First-principles data

- monoclinic I$_2$OTa in C2/m: r2SCAN+rVV10 root-mean-square displacement of Ta along one axis at 298 K 0.083 angstrom, root-mean-square displacement of O along one axis at 298 K 0.100 angstrom, root-mean-square displacement of I along one axis at 298 K 0.103 angstrom
- hexagonal B$_3$Ba$_5$BrO$_9$ in P6$_3$: an estimate of Ce³⁺'s light (r2SCAN+U ΔSCF and a learned potential's force constants, scaled to measurement) estimated Ce³⁺ 5d→4f emission energy 2.37 eV
- Y2ScO3N in R3m, (10-14) surface: r2SCAN meta-GGA (remark: may be polar) γ$_{surf}$ 1.53 J/m^2
- hexagonal GaNbPt in P6$_3$/mmc: r2SCAN meta-GGA orbital-resolved DOS at E$_F$ for Nb 4d (eV⁻¹ per Nb atom) 0.99, orbital-resolved DOS at E$_F$ for Pt 5d (eV⁻¹ per Pt atom) 0.31, orbital-resolved DOS at E$_F$ for Ga 4s (eV⁻¹ per Ga atom) 0.025, orbital-resolved DOS at E$_F$ for Ga 4p (eV⁻¹ per Ga atom) 0.21
- trigonal HfNbSe$_4$ in P$\bar{3}$m1: rVV10 volume per atom 24.2 Å³ per atom
- orthorhombic C$_3$H$_5$N$_3$O$_8$ in Cmc2$_1$: r2SCAN+rVV10 shifted to the HSE06 gap E$_{onset}$ (direct absorption, α = 1/μm) 5.89 eV, calculated E$_{onset}$ − E$_g$ 0.32 eV, E$_{onset}$ (direct absorption, α = 10/μm) 6.29 eV, absorption coefficient at 589 nm from direct transitions 0.00 per μm, photovoltaic efficiency limit of a 0.5 μm film from direct optical transitions 0.0 %
- Pb3HgSnS5 in R3m: r2SCAN meta-GGA ΔE$_f$ -0.50 eV/atom
- orthorhombic Ba$_4$S$_3$Se in Cmmm, substitutional vanadium on the Ba site, site 4j at 0 0.25 0.5, in the growth that favours it most: r2SCAN+rVV10 with HSE06 band edges defect formation energy with E$_F$ halfway between the VBM and CBM 1.90 eV
- orthorhombic CaLaPdZn$_2$ in Imm2, +2.4% biaxial strain in the (100) plane: HSE06 hybrid DFT lowest optical-branch frequency at the BZ center (negative for an imaginary mode) 68.83 1/cm
- Mn3TeO6 in R-3, (21-31) surface: r2SCAN meta-GGA γ$_{surf}$ 0.62 J/m^2
- monoclinic O$_8$Ti$_3$Zn$_2$ in Pc: r2SCAN meta-GGA ΔE$_f$ -2.77 eV/atom
- SnNb(PO4)3 in R3c, 119Sn Mössbauer spectrum: r2SCAN meta-GGA Sn Mössbauer isomer shift with respect to CaSnO$_3$ or SnO$_2$ -0.46 mm/s, quadrupolar splitting for Sn -0.09 mm/s, Sn-site V$_{zz}$ 1.05 ×10²¹ V/m², quadrupole asymmetry parameter for tin 0.00
- tetragonal Co$_2$ScTi in P4/mmm: r2SCAN meta-GGA volume-specific absorption cross-section σ$_{abs}$/V of a small sphere in H₂O (400–700 nm) 9.8 μm²/μm³, volume-specific absorption cross-section σ$_{abs}$/V of a small sphere in H₂O (700–1350 nm) 5.7 μm²/μm³
- tetragonal FeMn in P4/mmm: r2SCAN meta-GGA magnetization 1.15 T, spin polarization at E$_F$ -29 %
- CdZnSi2As4 in I-4: PET-OMat-S (machine-learned potential) isotropic shear modulus μ (Hill approximation) 35.05 GPa, Young's modulus (Voigt–Reuss–Hill average) 88.47 GPa, stiffness matrix element C11 95.80 GPa, stiffness matrix element C12 44.56 GPa, stiffness matrix element C13 46.93 GPa, stiffness matrix element C33 89.45 GPa
- Tb2Al3Si2 in C2/m, (001) surface, ending in Si over Tb: r2SCAN meta-GGA γ$_{surf}$ 1.28 J/m^2